Simulation summary

compound & symmetry & system & theory & remark & result \\
\hline
Ta3NbMn2 & P4/mmm & - & r2SCAN meta-GGA & metallic, and in good metals electrons carry most of the heat & B/G ratio 2.51; compressional wave velocity 5.08 km/s; transverse elastic wave velocity v$_t$ 2.59 km/s; Debye-averaged speed of sound 2.90 km/s; Debye temperature (Θ$_D$) 347 K; κ$_L$,min 0.92 W m-1 K-1 \\
lizardite-2H1 (Mg$_3$Si$_2$O$_9$H$_4$) & - & - & r2SCAN+rVV10 & - & bulk modulus B$_0$ 79 GPa \\
Sn$_2$Y$_5$Ge$_2$ & Cmce, orthorhombic & - & r2SCAN meta-GGA & - & Ge 4s PDOS per atom integrated over occupied states 1.4; occupied Ge 4s band centre relative to E$_F$ -8.17 eV; Ge 4p PDOS per atom integrated over occupied states 3.2; occupied Ge 4p band centre relative to E$_F$ -2.00 eV \\
RbNa$_2$AsF$_6$ & Fm-3m, cubic & - & evGW@r2SCAN & - & calculated band gap 5.89 eV \\
InBi$_2$SbTe$_6$ & - & thin (010)-oriented layer, about 10 Å thick (on the ordered crystal's own axes) & r2SCAN meta-GGA & - & work function φ 4.26 eV \\
ordered Mg$_{0.75}$Hg$_{0.25}$Te & P-43m, cubic & - & strained cells' levels (r2SCAN, without spin-orbit coupling) & - & valence-band deformation potential 1.2 eV \\
MoSi2-type Ti2Zn & I4/mmm & - & HSE06 hybrid DFT & - & lowest optical-branch frequency at the BZ center (negative for an imaginary mode) 195.4 cm^-1 \\
Si$_{0.9}$Al$_{0.1}$O$_{1.95}$/Si & - & - & dielectric-dependent PBE0 & a learned potential made the glass; this method failed its lab check & calculated E$_g$,ins 9.318 eV \\
Rb2PdF6 & P-3m1 & - & r2SCAN meta-GGA & - & lowest optical-branch frequency at the BZ center (negative for an imaginary mode) 74.35 cm^-1; mean electronic dielectric constant ε$_∞$ 2.453; long-wavelength refractive index n$_∞$ averaged over polarisation directions 1.566; birefringence (n$_e$ − n$_o$) -0.040 \\
ordered AgIn$_{0.5}$Al$_{0.5}$O$_2$ & P-3m1, trigonal & O monovacancy, site 2d at 1/3 2/3 0.09 & r2SCAN with HSE06 band edges & further charges may be stable & (0/+) thermodynamic transition level above the valence band edge 0.81 eV; (0/+) thermodynamic transition level below the conduction band edge 1.24 eV \\
InCd$_2$SbO$_6$ & R3, rhombohedral & - & PET-OMat-S (machine-learned potential) & - & lowest optical-branch frequency at the BZ center (negative for an imaginary mode) 89.84 cm^-1 \\
Ga$_3$Au$_2$Ag$_3$ & Cmcm, orthorhombic & - & r2SCAN meta-GGA & - & mean Bader charge on silver atoms 0.04 e; mean Bader charge on gold atoms -0.65 e; mean Bader charge on gallium atoms 0.39 e \\
GaIn3As4 & P2/m & at 3 GPa & DFT (PBEsol) & - & lowest optical-branch frequency at the BZ center (negative for an imaginary mode) 24.54 cm^-1 \\
Ru$_3$CoY$_2$P$_4$ & C222, orthorhombic & - & PET-OMat-S (machine-learned potential) & - & lowest optical-branch frequency at the BZ center (negative for an imaginary mode) 94.80 cm^-1 \\
VPO$_4$Cl & C2/c, monoclinic & - & r2SCAN+U & - & V 3d PDOS per atom integrated over occupied states 3.0; band center ε_3d − E$_{VBM}$ of occupied V states -3.18 eV; P 3p PDOS per atom integrated over occupied states 1.0; band center ε_3p − E$_{VBM}$ of occupied P states -5.94 eV; O 2p PDOS per atom integrated over occupied states 5.0; band center ε_2p − E$_{VBM}$ of occupied O states -3.72 eV \\
PtMgSr & Pnma, orthorhombic & - & r2SCAN meta-GGA & - & spectral extent of optical hyperbolicity 0.00 eV; average interband ε₂ between 800 and 2500 nm 30 \\